Computed values

orthorhombic K2B2Se3O10 [Pnma, no. 62] by r2SCAN -> formation energy -1.63 eV per atom
K2CrO4 [Pnma] by r2SCAN -> formation energy -2.15 eV per atom [experimental value: formation enthalpy -1403.7 kJ/mol, or -2.0783 eV/atom (298 K)]
cubic TiPdAuGa [F-43m, no. 216] by r2SCAN -> formation energy -0.50 eV per atom
Ba3CrS5 [P63/mcm] by r2SCAN+rVV10 -> formation energy -1.90 eV per atom